{"compound": "scheelite-type ZrGeO₄", "system": "point defect Sb_{Ge}", "method": "r2SCAN with HSE06 band edges", "remark": "further charges may be stable", "emission FWHM at room temperature for hole capture in charge state -1 [eV]": 0.70}
{"compound": "AsSeCl", "space_group": "P3m1", "method": "rVV10", "lowest optical phonon frequency at Γ (imaginary shown as negative) [cm-1]": 99.89}
{"compound": "Sc₃Pd₂Al", "space_group": "P4/mmm", "method": "r2SCAN meta-GGA", "size of the Al NMR quadrupolar coupling C_Q [MHz]": 2.60, "highest NQR transition frequency for Al [MHz]": 0.780}
{"compound": "Ag₂VO₂(AsO₄)", "space_group": "P1̄", "method": "r2SCAN meta-GGA", "C24 [GPa]": -8.1, "C25 [GPa]": 8.9, "C26 [GPa]": -9.0, "C34 [GPa]": -11.3, "C35 [GPa]": 5.4, "C36 [GPa]": -12.4}
{"compound": "LaPd2GeP", "space_group": "I4mm", "method": "r2SCAN meta-GGA", "worst-axis ρ_0λ [×10⁻¹⁶ Ω m²]": 17.3}
{"compound": "Rb₃Ac₂UTe₆", "space_group": "C2/m", "method": "r2SCAN+rVV10", "enthalpy of formation [eV atom⁻¹]": -1.59}
{"compound": "RbTiI3", "space_group": "C2/m", "method": "r2SCAN+U+rVV10", "Weiss constant θ [K]": 48}
{"compound": "YZrSn₄", "space_group": "F4̄3m", "method": "PET-MAD-S 1.6 (machine-learned potential)", "lowest optical phonon frequency at Γ (imaginary shown as negative) [cm-1]": -84.16}
{"compound": "HfTiNi2", "space_group": "P21/m", "system": "(010) surface, 7.9 Å film", "method": "DFT (PBEsol)", "density of states N(E) averaged over approximately E_F ± 0.2 eV [states/eV per atom]": 0.988}
{"compound": "Ba₃Zr₂VO₉", "space_group": "C2/m", "method": "r2SCAN+U", "C46 [GPa]": -5.6}
{"compound": "NaCoPu2N4", "space_group": "Cmcm", "method": "r2SCAN meta-GGA", "calculated band-gap energy [eV]": 0.00}
{"compound": "Li₃NbO₄", "space_group": "P2/c", "system": "point defect V_{Nb}", "method": "r2SCAN with HSE06 band edges", "remark": "further charges may be stable", "(4−/5−) charge transition level above the VBM [eV]": 3.64, "(4−/5−) charge transition level below the CBM [eV]": 1.84}
{"compound": "MnNiGe", "space_group": "P6₃/mmc", "system": "all spins aligned parallel", "method": "WC", "magnetic moment [μB per atom]": 0.96}
{"compound": "wurtzite CdSe", "space_group": "P63mc", "system": "at 300 K", "experiment": "thermal conductivity 6.2 W/(m K) (hexagonal, point group 6mm, single crystal, in the basal plane, 293 K), thermal conductivity 6.9 W/(m K) (hexagonal, single crystal, along c)", "method": "r2SCAN+rVV10", "κ_ph ∥ a [W/(m K)]": 5.1, "lattice thermal conductivity κ_l in the b direction [W/(m K)]": 5.1, "κ_ph ∥ c [W/(m K)]": 5.6}
{"compound": "BaLa₂PtO₅", "space_group": "P4/mbm", "system": "point defect Ba_{La}", "method": "HSE06 hybrid DFT", "remark": "further charges may be stable", "(0/−) charge transition level above the VBM [eV]": 0.40, "(0/−) charge transition level below the CBM [eV]": 3.27}
{"compound": "cubic ScS(100)/monoclinic Ga₂O₃(100) stack", "method": "r2SCAN+rVV10", "remark": "this method failed a lab check: work of separation", "work of separation W_sep [J m⁻²]": 0.65}
{"compound": "BaAu₄Al₈Si", "space_group": "P4mm", "method": "r2SCAN meta-GGA", "average QTAIM charge of Ba [e]": 1.21, "average QTAIM charge of Au [e]": -3.37, "average QTAIM charge of Al [e]": 1.77, "average QTAIM charge of Si [e]": -1.90}
{"compound": "delafossite CuAlO2", "space_group": "R-3m", "system": "Cu 2p3/2 core level", "method": "HSE06 hybrid DFT", "binding energy below the valence band edge [eV]": 929.56}
{"compound": "GaSF", "space_group": "P3m1", "system": "at 0.5 GPa", "method": "DFT-LDA", "direction-averaged hole mass m_h (harmonic mean) [m_e]": 1.578}
{"compound": "paraelectric SbSI", "experiment": "SbSI (phase not stated): formation enthalpy -25.4 kcal/mol (vapour pressure measurement)", "method": "BLYP", "remark": "it relaxed far from the starting structure", "enthalpy of formation [eV atom⁻¹]": -0.30}
{"compound": "CaPd4Ga2Al", "space_group": "R-3m", "method": "r2SCAN meta-GGA", "size of the Ga NMR quadrupolar coupling C_Q [MHz]": 28.6, "highest NQR transition frequency for Ga [MHz]": 14.3, "V_zz(Al) [×10²¹ V/m²]": -0.76, "Al quadrupolar asymmetry parameter η_Q": 0.00, "size of the Al NMR quadrupolar coupling C_Q [MHz]": 2.70, "highest NQR transition frequency for Al [MHz]": 0.811}
{"compound": "cubic Sr₃BiN(110)/orthorhombic MgB₇(011) stack", "method": "r2SCAN+rVV10", "work of separation W_sep [J m⁻²]": 1.43, "minimum atom–atom distance between film and substrate [Å]": 2.07, "interface dipole barrier [eV]": -3.19}
{"compound": "La₄O₄Se₂S", "space_group": "Amm2", "method": "r2SCAN + spin-orbit coupling", "undoped Seebeck coefficient at 900 K in the density-of-states scattering model [μV K⁻¹]": -924}
{"compound": "HfTiSi₂", "space_group": "P2₁/m", "method": "r2SCAN meta-GGA", "V_zz(Hf) [×10²¹ V/m²]": -4.26, "Hf quadrupolar asymmetry parameter η_Q": 0.60, "size of the Hf NMR quadrupolar coupling C_Q [MHz]": 347, "highest NQR transition frequency for Hf [MHz]": 71.6, "V_zz(Ti) [×10²¹ V/m²]": -0.49, "Ti quadrupolar asymmetry parameter η_Q": 0.67}
{"compound": "Rb9O2", "space_group": "P21/m", "method": "r2SCAN+rVV10", "μ_0M_s [T]": 0.006, "spin polarization of the density of states at the Fermi level [%]": 9}
{"compound": "Cs₃Mo₆O₂(PO₄)₂(P₂O₇)₄", "space_group": "P1̄", "method": "HSE06 hybrid DFT", "calculated band-gap energy [eV]": 0.00}
{"compound": "MgNi4O8", "space_group": "R-3m", "system": "at 300 K", "method": "r2SCAN+U", "50% quantile of the κ_L-weighted phonon frequency distribution [cm-1]": 96, "90% quantile of the κ_L-weighted phonon frequency distribution [cm-1]": 239}
{"compound": "NiIBr", "space_group": "P6₃mc", "method": "r2SCAN+U+rVV10", "ΔE_hull [meV/atom]": 26, "volumetric mass density [g/cm3]": 5.50, "formation energy per atom including spin-orbit coupling [eV atom⁻¹]": -0.438}
{"compound": "2H-TaS₂", "space_group": "P6₃/mmc", "system": "[11̄00] axis strained uniaxially by +1.2%", "method": "r2SCAN+rVV10", "calculated band-gap energy [eV]": 0.00}
{"compound": "RuCo₄NiGa₂", "space_group": "R3̄m", "method": "r2SCAN meta-GGA", "magnetic moment [μB per atom]": 1.00}
{"compound": "CaY₂Zn₂", "space_group": "P4/mbm", "method": "r2SCAN meta-GGA", "worst-axis ρ_0λ [×10⁻¹⁶ Ω m²]": 41.3}
{"compound": "Pd₁₂Pt₃In", "space_group": "P4/mmm", "method": "r2SCAN + spin-orbit coupling", "magneto-crystalline anisotropy energy density K_MCA [MJ/m³]": -0.37, "E_MCA [meV per magnetic atom]": -0.056, "spin magnetization [T]": 0.12}